Calculated properties

Calculations on Mn₂Pd₂Au₅ [Cc, no. 9] with r2SCAN yield an energy above hull of 24 meV/atom, a cohesive energy of 3.82 eV/atom, a states at Fermi level of 0.25 per eV per atom, an unenhanced Sommerfeld coefficient of 5.31 mJ/(mol K²), a density of 14.72 g/cm³ and a formation energy with spin-orbit coupling of -0.295 eV/atom.

Calculations on CaMgNi [P6̄2m, no. 189] with r2SCAN yield an energy above hull of 77 meV/atom, a cohesive energy of 2.87 eV/atom, a states at Fermi level of 0.42 per eV per atom, an unenhanced Sommerfeld coefficient of 2.94 mJ/(mol K²) and a density of 3.26 g/cm³.

With r2SCAN, we obtain for MnTi4Se8 [R-3m] an energy above hull of 33 meV/atom, a cohesive energy of 4.49 eV/atom, a states at Fermi level of 0.46 per eV per atom, an unenhanced Sommerfeld coefficient of 14.2 mJ/(mol K²) and a density of 5.09 g/cm³.

Calculations on V2MoF8 [C2/m] with r²SCAN+U yield a vibrational entropy (50 K) of 16 J/(mol K), a vibrational entropy (100 K) of 63 J/(mol K), a vibrational entropy (200 K) of 166 J/(mol K), a vibrational entropy (298 K) of 251 J/(mol K), a vibrational entropy (600 K) of 426 J/(mol K) and a vibrational entropy (1000 K) of 561 J/(mol K).

With r2SCAN, we obtain for ZrNi₄Pt [F4̄3m, no. 216] an energy above hull of 0.0 meV/atom, a cohesive energy of 5.50 eV/atom, a states at Fermi level of 0.66 per eV per atom, an unenhanced Sommerfeld coefficient of 9.24 mJ/(mol K²), a density of 11.34 g/cm³ and a formation energy with spin-orbit coupling of -0.501 eV/atom.

With r2SCAN, we obtain for Mg₁₇In₁₂ [I4̄3m, no. 217] an energy above hull of 47 meV/atom, a cohesive energy of 2.08 eV/atom, a states at Fermi level of 0.37 per eV per atom, an unenhanced Sommerfeld coefficient of 25.2 mJ/(mol K²) and a density of 4.43 g/cm³.

With PET-OMAD-S (machine-learned potential), we obtain for AgAl₃As₂Se₂ [P4̄m2, no. 115] a lowest optical phonon at the zone centre (negative if imaginary) of 45.59 cm⁻¹, a mean linear thermal expansion coefficient at 300 K of 4.986 10⁻⁶/K, a mean Grüneisen parameter at 300 K of 0.592, a heat capacity at constant pressure at 300 K of 181.92 J/(mol K) and an entropy at 298.15 K of 262.72 J/(mol K).

Calculations on ZrPt9Al2 [P4/mmm] with r2SCAN yield an energy above hull of 3 meV/atom, a cohesive energy of 6.20 eV/atom, a states at Fermi level of 0.55 per eV per atom, an unenhanced Sommerfeld coefficient of 15.5 mJ/(mol K²), a density of 17.26 g/cm³ and a formation energy with spin-orbit coupling of -0.833 eV/atom.